EAM (force field) run on TiMo3 (Fm-3m) finished: unit cell volume (Z = 4) = 256.7 Å³
DFT-r2SCAN run on NaLaIn2I6 (R3) finished: unit cell volume (hexagonal axes) = 1365 Å³, number of formula units Z = 3, volume per atom = 45.51 Å³
DFT-PBEsol run on Mg4Zn3O7 (R3m) finished: unit cell volume (hexagonal axes, 42 atoms) = 399.7 Å³, volume per atom = 9.516 Å³
DFT-r2SCAN run on TiTa4B6 (Cmmm) finished: unit cell volume (Z = 2) = 231.2 Å³, volume per atom = 10.51 Å³
r2SCAN+rVV10 run on Ag3CuSi2Te6 (P1) finished: unit cell volume (Z = 1) = 344.5 Å³
SevenNet-l3i5 (machine-learned potential) run on Zn4Hf3ZrO12 (R3) finished: unit cell volume (hexagonal axes) = 717.8 Å³, number of formula units Z = 3
r2SCAN+D3(BJ) run on WMoSe2S2 (P1) finished: unit cell volume (12 atoms) = 230.9 Å³
DFT-r2SCAN run on YPt3P (P4mm) finished: unit cell volume = 86.75 Å³, number of formula units Z = 1
DFT-PBE run on InGa5P2As4 (Pm) finished: unit cell volume (12 atoms) = 286.0 Å³
DFT-r2SCAN run on ZrGeF6 (R3) finished: unit cell volume (hexagonal axes, Z = 3) = 405.1 Å³
DFT-PBEsol run on KCoF3 (P4/mmm) finished: unit cell volume = 65.43 Å³, number of atoms in the cell = 5
r2SCAN+rVV10 run on HfMoS4 (P-6m2) finished: unit cell volume (Z = 1) = 119.8 Å³
DFT-PBEsol run on MgPb4Se5 (R-3m) finished: unit cell volume (hexagonal axes, 30 atoms) = 803.9 Å³
DFT-r2SCAN run on CsTaF6 (R-3) finished: unit cell volume (hexagonal axes, 24 atoms) = 435.6 Å³
RPBE run on GaAlNP (P-6m2) finished: unit cell volume = 64.30 Å³, number of formula units Z = 1
r2SCAN+rVV10 run on struvite (NH4MgPO4·6H2O) finished: unit cell volume (58 atoms) = 464.6 Å³
r2SCAN+U run on atacamite (Cu2(OH)3Cl) finished: unit cell volume (Z = 4) = 376.9 Å³
GAM run on Ga3B3As4Sb2 (P3m1) finished: unit cell volume (12 atoms) = 248.5 Å³, volume per atom = 20.71 Å³
r2SCAN+rVV10 run on AgAu3O2 (R-3m) finished: unit cell volume (hexagonal axes) = 314.0 Å³, number of formula units Z = 3, volume per atom = 17.44 Å³
DFT (LDA) run on Mg3SSe2 (P3m1) finished: unit cell volume = 290.5 Å³, number of atoms in the cell = 12
r2SCAN+rVV10 run on KCl3 (Pnma) finished: unit cell volume (16 atoms) = 422.7 Å³
rev-vdW-DF2 run on CdPbSSe (P-6m2) finished: unit cell volume (Z = 2) = 205.7 Å³, volume per atom = 25.72 Å³
DFT-PBEsol run on antiperovskite La3AlC finished: unit cell volume (Z = 1) = 135.2 Å³
r2SCAN+U run on CaMnGeO4 (Pnma) finished: unit cell volume = 367.6 Å³, number of atoms in the cell = 28, volume per atom = 13.13 Å³